Calculated properties

BaNiSnGe2 in #107; GGA-PBEsol; volume of the unit cell 214.0 Å³; number of atoms in the cell 10; volume per atom 21.40 Å³
FeCoNi5 in #44; EAM (force field); volume of the unit cell (14 atoms) 154.3 Å³
TaWB4 in #187; GGA-PBE; volume of the unit cell 114.4 Å³; number of atoms in the cell 12; volume per atom 9.534 Å³
Na4SrLa3Ta2V6O24 in P1; r²SCAN; volume of the unit cell 459.2 Å³; number of formula units Z 1; volume per atom 11.48 Å³
Mg3Cd3SeTe5 in P3m1; vdW-DF2; volume of the unit cell 435.0 Å³; number of formula units Z 1
Ti6InGe in #38; r²SCAN; volume of the unit cell 274.2 Å³; number of atoms in the cell 16; volume per atom 17.14 Å³
BeGeAs2 in #29; HSE06; volume of the unit cell (32 atoms) 630.4 Å³
LaPdMnGe2 in #22; r²SCAN; volume of the unit cell 391.1 Å³; number of atoms in the cell 20; volume per atom 19.56 Å³
YScCu2O2TeSe in #44; SevenNet-0 (machine-learned potential); volume of the unit cell (Z = 4) 543.4 Å³
Tl2HfO3 in #63; r²SCAN; volume of the unit cell (Z = 4) 446.9 Å³; volume per atom 18.62 Å³
Cs4Sn4Br5Cl7 in #6; GGA-PBEsol; volume of the unit cell 661.1 Å³; number of formula units Z 1; volume per atom 33.06 Å³
HfPt2O6 in P-31m; AM05; volume of the unit cell 101.9 Å³; number of formula units Z 1
MgIn3 in Fmmm; MACE-MPA-0 (machine-learned potential) (remark: doubtful); volume of the unit cell 402.9 Å³; number of formula units Z 4
C15 Laves phase CeIr2; AM05; volume of the unit cell (Z = 8) 423.8 Å³; volume per atom 17.66 Å³
LuOBr (lutetium oxide bromide) in #129; PET-MAD-S 1.6+D3(BJ) (machine-learned potential); volume of the unit cell (6 atoms) 114.7 Å³; volume per atom 19.12 Å³
SrMgCu4Sn2 in R-3m; r²SCAN; volume of the unit cell (hexagonal axes) 457.9 Å³; number of atoms in the cell 24
HfTi2Pd4As4 in #6; r²SCAN; volume of the unit cell (11 atoms) 189.1 Å³
CsNa2AgO2 in #139; r²SCAN; volume of the unit cell (12 atoms) 227.6 Å³
hexagonal zinc(II) sulfide; GGA-PBEsol; volume of the unit cell (4 atoms) 76.67 Å³; volume per atom 19.17 Å³
VB3 in C2/m; HSE03+SOC; volume of the unit cell (16 atoms) 121.5 Å³
LiCuPbN2 in #115; LDA; volume of the unit cell (5 atoms) 62.81 Å³; volume per atom 12.56 Å³
Li2Ga2Se3Te in C2; PET-OMat-S (machine-learned potential); volume of the unit cell 409.7 Å³; number of formula units Z 2
NbRu4Al3 in #139; r²SCAN; volume of the unit cell 445.5 Å³; number of formula units Z 4
LiMnSbO4 in #74; r²SCAN+U; volume of the unit cell 326.5 Å³; number of atoms in the cell 28; volume per atom 11.66 Å³